Task: estimate the r2SCAN+rVV10 result for CrGeTe3 (space group R-3, #148).
Answer: unit cell volume (hexagonal axes, 30 atoms) 850.2 Å³ and volume per atom 28.34 Å³

Q: What does r²SCAN give for Zr2MnFe3 (space group R-3m, #166)?
A: The unit cell volume (hexagonal axes, 18 atoms) is 272.3 Å³ and the volume per atom is 15.13 Å³.

Q: What does SevenNet-0 (machine-learned potential) give for L12 YAl3?
A: The unit cell volume is 77.51 Å³ and the number of formula units Z is 1.

Task: estimate the r²SCAN result for Ti2Ge (space group I4/mmm).
Answer: unit cell volume 195.4 Å³ and number of atoms in the cell 12

Q: What does LDA give for Ba2SrPBi (space group P4/mmm)?
A: The unit cell volume is 182.0 Å³, the number of atoms in the cell is 5 and the volume per atom is 36.40 Å³.

Q: What does r2SCAN+rVV10 give for CoNi5 (space group Cmmm, #65)?
A: The unit cell volume (Z = 2) is 125.3 Å³.

Task: estimate the GGA-PBE result for ordered Cd0.5Zn0.5Te (space group P3m1, #156).
Answer: unit cell volume (8 atoms) 262.5 Å³

Task: estimate the r²SCAN result for chalcopyrite ZnGeP2 (space group I-42d).
Answer: unit cell volume (16 atoms) 318.7 Å³

Q: What does HSE06+D3 give for geikielite (MgTiO3) (space group R-3, #148)?
A: The unit cell volume (hexagonal axes) is 297.3 Å³ and the number of formula units Z is 6.

Task: estimate the MACE-MPA-0 (machine-learned potential) result for MgLa2Co2 (space group Immm, #71) (remark: doubtful: it relaxed to a cell whose proportions differ from the given one's by over 8%).
Answer: unit cell volume (10 atoms) 225.0 Å³

Task: estimate the r²SCAN result for LiCuFeF6 (space group P4_2nm, #102).
Answer: unit cell volume (18 atoms) 198.4 Å³

Q: What does r2SCAN+U give for MnCrO4 (space group Pca2_1, #29)?
A: The unit cell volume (Z = 4) is 234.2 Å³.

Task: estimate the r²SCAN result for AcIr2 (space group Fd-3m, #227).
Answer: unit cell volume (24 atoms) 481.4 Å³

Task: estimate the r2SCAN+rVV10 result for Ca5Al2Sb6 (space group Pbam).
Answer: unit cell volume (26 atoms) 751.7 Å³

Q: What does vdW-DF give for thortveitite-type Sc2Ge2O7?
A: The unit cell volume (22 atoms) is 292.9 Å³.

Q: What does HSE03 give for NaCl-type AlAs?
A: The unit cell volume (Z = 4) is 145.6 Å³.

Q: What does r²SCAN give for SmCu2Ge2 (space group I4/mmm, #139)?
A: The unit cell volume is 170.9 Å³, the number of formula units Z is 2 and the volume per atom is 17.09 Å³.

Q: What does GGA-PBEsol give for TiTaNb (space group P3m1, #156)?
A: The unit cell volume is 51.59 Å³, the number of formula units Z is 1 and the volume per atom is 17.20 Å³.

Task: estimate the PET-MAD-S 1.6 (machine-learned potential) result for TiPd2Cu4 (space group C2/m).
Answer: unit cell volume 183.8 Å³, number of formula units Z 2 and volume per atom 13.13 Å³

Task: estimate the optPBE-vdW result for YAgP (space group P-6m2).
Answer: unit cell volume 61.21 Å³ and number of atoms in the cell 3

Q: What does r²SCAN give for La5Sn2C2 (space group Pbam, #55)?
A: The unit cell volume (Z = 2) is 511.4 Å³.

Q: What does optB86b-vdW give for ZrS3 (space group P21/m)?
A: The unit cell volume is 166.0 Å³ and the number of formula units Z is 2.

Q: What does PET-MAD-S 1.6+D3(BJ) (machine-learned potential) give for WAsBr (space group P6_3mc, #186)?
A: The unit cell volume (6 atoms) is 124.9 Å³.

Q: What does GGA-PBE give for NiPt (space group Pm-3m, #221)?
A: The unit cell volume (2 atoms) is 26.59 Å³.